{"compound": "LiBC4N4", "space_group": "P-43m", "method": "r²SCAN+D3(BJ)-ATM", "cell volume [Å³]": 163.3, "number of atoms in the cell": 10}
{"compound": "Rh₂RbP₂", "space_group": "I4/mmm", "method": "DFT-r2SCAN", "volume of the unit cell [Å³]": 210.7, "number of formula units Z": 2, "volume per atom [Å³]": 21.07}
{"compound": "Hf₇As₄", "space_group": "C2/m", "method": "DFT-r2SCAN", "cell volume V [Å³]": 842.2, "number of formula units Z": 4}
{"compound": "Hf3VN4", "space_group": "Pm-3m", "method": "DFT-PBE", "remark": "doubtful", "unit-cell volume [Å³]": 89.53, "number of formula units Z": 1}
{"compound": "Ag₄CaSb₂", "space_group": "R-3m", "method": "OFR2", "cell volume (hexagonal axes) [Å³]": 454.4, "number of formula units Z": 3, "volume per atom [Å³]": 21.64}
{"compound": "WBaN₃", "space_group": "P1", "method": "DFT-r2SCAN", "volume of the unit cell [Å³]": 155.9, "number of formula units Z": 2, "volume per atom [Å³]": 15.59}
{"compound": "B₂O₃ (diboron trioxide)", "space_group": "R32", "method": "DFT-HSE06", "unit-cell volume (hexagonal axes) [Å³]": 684.9, "number of formula units Z": 9}
{"compound": "PbSi2N4", "space_group": "Imma", "method": "MACE-MPA-0+D3(BJ) (machine-learned potential)", "unit cell volume [Å³]": 295.5, "number of atoms in the cell": 28, "volume per atom [Å³]": 10.55}
{"compound": "Al₂Ga₂Eu", "space_group": "I4/mmm", "method": "DFT-PBE", "unit cell volume (Z = 2) [Å³]": 203.0}
{"compound": "ikunolite (Bi₄S₃)", "method": "DFT-r2SCAN", "cell volume V (hexagonal axes, Z = 3) [Å³]": 634.0}
{"compound": "Ni₂Ba₃O₆", "space_group": "I4/mmm", "method": "DFT-r2SCAN", "conventional cell volume [Å³]": 328.5, "number of formula units Z": 2}
{"compound": "Sn₃HfS₈", "space_group": "P3m1", "method": "r²SCAN+D3(BJ)", "unit cell volume (Z = 1) [Å³]": 274.2}
{"compound": "TaNb₃O₈", "space_group": "C222", "method": "DFT-r2SCAN", "cell volume [Å³]": 287.0, "number of formula units Z": 2}
{"compound": "PtNiSi2", "space_group": "Pmc21", "method": "MACE-MPA-0 (machine-learned potential)", "volume of the unit cell [Å³]": 109.7, "number of atoms in the cell": 8}
{"compound": "KHS", "space_group": "Pmm2", "method": "rev-vdW-DF2", "unit-cell volume [Å³]": 61.90, "number of formula units Z": 1}
{"compound": "K₂SiH₃F₃", "space_group": "R3m", "method": "r²SCAN+rVV10", "unit cell volume (hexagonal axes) [Å³]": 360.7, "number of atoms in the cell": 27}